Calculated properties

Compound  experimental value  Theory  Remark  Result
Sr0.5Pb0.5Zr0.25Ti0.75O3/K0.5Na0.5Ta0.25Nb0.75O3 on SrTiO3(001)  -  a dielectric-dependent hybrid + SOC  -  valence-band offset (Sr0.5Pb0.5Zr0.25Ti0.75O3 minus K0.5Na0.5Ta0.25Nb0.75O3) 1.186 eV; computed band gap Eg of Sr0.5Pb0.5Zr0.25Ti0.75O3 2.582 eV; computed band gap Eg of K0.5Na0.5Ta0.25Nb0.75O3 3.276 eV
junction between β-(AlxGa1−x)2O3 (x = 0.125) and β-(AlxGa1−x)2O3 (x = 0.375), strained to β-Ga2O3 (010)  -  a dielectric-dependent hybrid + SOC  this method failed a lab check: barrier for holes  valence-band offset (β-Al0.25Ga1.75O3 minus β-Al0.75Ga1.25O3) 0.018 eV
junction between GaN and AlN, strained to GaN (0001)  the interface of AlN with GaN (wurtzite): valence band offset 0.7 eV (GaN's edge is the higher, X-ray photoemission)  HSE06 + SOC  this method failed a lab check: barrier for holes  valence-band offset (GaN minus AlN) 0.494 eV
junction between β-Al0.25In0.25Ga1.5O3 and β-(AlxGa1−x)2O3 (x = 0.25), strained to β-Al0.5Ga1.5O3 (010)  -  a dielectric-dependent hybrid + SOC  this method failed a lab check: barrier for holes  valence-band offset (β-Al0.25In0.25Ga1.5O3 minus β-Al0.5Ga1.5O3) 0.003 eV
junction between β-Al1.25In0.25Ga0.5O3 and β-AlGaO3, strained to β-AlGaO3 (−201)  -  a dielectric-dependent hybrid + SOC  this method failed a lab check: barrier for holes  valence-band offset (β-Al1.25In0.25Ga0.5O3 minus β-AlGaO3) 0.151 eV
PbTiO3/NaTa0.5Sb0.5O3 on CaTiO3(001)  -  a dielectric-dependent hybrid + SOC  -  valence-band offset (PbTiO3 minus NaTa0.5Sb0.5O3) 2.17 eV; computed band gap Eg of PbTiO3 2.17 eV; computed band gap Eg of NaTa0.5Sb0.5O3 5.59 eV
junction between β-(AlxGa1−x)2O3 (x = 0.375) and β-(AlxGa1−x)2O3 (x = 0.25), strained to β-Al0.75Ga1.25O3 (001)  -  a dielectric-dependent hybrid + SOC  this method failed a lab check: barrier for holes  valence-band offset (β-Al0.75Ga1.25O3 minus β-Al0.5Ga1.5O3) -0.0894 eV
junction between PbTiO3 and BaxSr1−xTiO3 (x = 0.5), strained to SrTiO3 (001)  -  a dielectric-dependent hybrid + SOC  -  valence-band offset (PbTiO3 minus Ba0.5Sr0.5TiO3) 0.875 eV; computed band gap Eg of PbTiO3 2.410 eV; computed band gap Eg of Ba0.5Sr0.5TiO3 3.300 eV
junction between GaAs and In0.3125Al0.5Ga0.1875P, strained to GaAs (001)  -  HSE06 + SOC  -  valence-band offset (GaAs minus In0.3125Al0.5Ga0.1875P) 0.696 eV; computed band gap Eg of GaAs 1.304 eV; computed band gap Eg of In0.3125Al0.5Ga0.1875P 2.069 eV
junction between LaScO3 and Sr0.5Pb0.5Sn0.5Ti0.5O3, strained to PbTiO3 (001)  -  a dielectric-dependent hybrid + SOC  -  valence-band offset (LaScO3 minus Sr0.5Pb0.5Sn0.5Ti0.5O3) -0.658 eV; computed band gap Eg of LaScO3 6.212 eV; computed band gap Eg of Sr0.5Pb0.5Sn0.5Ti0.5O3 3.807 eV
junction between InxAl1−xP (x = 0.625) and Zn0.75Mg0.25Se0.875Te0.125, strained to GaAs (110)  -  HSE06 + SOC  -  valence-band offset (In0.625Al0.375P minus Zn0.75Mg0.25Se0.875Te0.125) 0.221 eV; computed band gap Eg of In0.625Al0.375P 2.08 eV; computed band gap Eg of Zn0.75Mg0.25Se0.875Te0.125 2.25 eV
junction between AlxGa1−xN (x = 0.1875) and InxAl1−xN (x = 0.125), strained to GaN (0001)  -  HSE06 + SOC  this method failed a lab check: barrier for holes  valence-band offset (Al0.1875Ga0.8125N minus In0.125Al0.875N) 0.329 eV